Simulation summary

r2SCAN meta-GGA predicts that a neutral S vacancy in Ca2SiS4 (Pnma) (site 4c at 0.05 0.25 0.72, S-rich) has a formation energy before geometry optimization of 3.86 eV and a net moment change of 0.0 μ_B.
r2SCAN meta-GGA predicts that a neutral La monovacancy (VLa) in cubic LAO (Pm-3m, No. 221) (La-rich limit) has a formation energy before geometry optimization of 14.47 eV.
r2SCAN meta-GGA predicts that a neutral Mg vacancy in MgCuAl4 (Cmcm) (Mg-rich) has a formation energy before geometry optimization of 0.91 eV and a net moment change of 0.0 μ_B.
r2SCAN+rVV10 predicts that a neutral Ni monovacancy (VNi) in nickel phosphorus trisulfide (NiPS₃) (C2/m, No. 12) (Ni-rich limit) has a formation energy before geometry optimization of 2.96 eV and a net moment change of 0.0 μ_B.
r2SCAN+rVV10 gives a neutral H monovacancy (VH) in C₃₄H₁₈O₂₀Sr₅ (P-1, No. 2) (H-rich chemical potentials, position 2i, (x, y, z) = (0.37, 0.64, 0.36)) a formation energy before geometry optimization of 1.90 eV and a net moment change of 1 μ_B.
r2SCAN meta-GGA predicts that a neutral Al vacancy in Nb5AlSb2 (I4/mcm) (Al-rich) has a formation energy before geometry optimization of 3.68 eV and a net moment change of 0.0 μ_B.
r2SCAN meta-GGA predicts that a neutral O monovacancy (VO) in Nb₄Sr₅O₁₅ (P-3c1, No. 165) (Wyckoff site 12g, x = 0.1, y = 0.33, z = 0.44, oxygen-rich environment) has a formation energy before geometry optimization of 6.60 eV and a net moment change of 0.2 μ_B.
r2SCAN meta-GGA gives a neutral Cr monovacancy (VCr) in Nb₃CrS₆ (P6₃22, No. 182) (Cr-rich limit) a formation energy before geometry optimization of 1.83 eV and a net moment change of -4.6 μ_B.